DFT results

| formula | space group | functional | result |
|---|---|---|---|
| PbSi$_{7}$C$_{2}$ | Cm | GFN1-xTB (tight binding) | volume of the unit cell (20 atoms) 369.8 Å³ |
| Al$_{3}$Ca$_{2}$Si | P6/mmm | DFT-r2SCAN | volume of the unit cell (Z = 2) 286.0 Å³ |